Calculated properties

Compound	Space group	Case	Functional	Sommerfeld constant [mJ/(mol K²)]
MoCo3Ni4	I4/mmm	-	PBEsol+DMFT	87.60
Mg2Rh6C (111) surface	Fm-3m	t_film = 4.5 Å	PBEsol+DMFT	36.648
ZrTiAu2In4	Cmmm	-	PBEsol+DMFT	9.472
WAgCoCu	F-43m	-	PBEsol+DMFT	28.844
Hf2Co3Ni4	C2/m	(010)-plane biaxial strain: -2.4%	PBEsol+DMFT	49.374
Hf2Ti2O	P4/mmm	-	PBEsol+DMFT	9.860
NiGa2Se4	I-4	-	PBEsol+DMFT	32.389
CrFe3Co8	Cm	-	PBEsol+DMFT	102.83
TiMoPt2Al4	Pmm2	-	PBEsol+DMFT	15.768
Pd8CuSi2	Immm	-	PBEsol+DMFT	9.36
TaNi2P2	P-3m1	-	PBEsol+DMFT	6.580
Ni4SnSb	P4mm	-	PBEsol+DMFT	12.792
ordered Ta0.25Nb0.75O2	Immm	-	PBEsol+DMFT	3.246
TaVIn	Imma	-	PBEsol+DMFT	7.533
Nb4CN3	Cmm2	-	PBEsol+DMFT	9.224
V2W4C3N3	P3m1	-	PBEsol+DMFT	7.82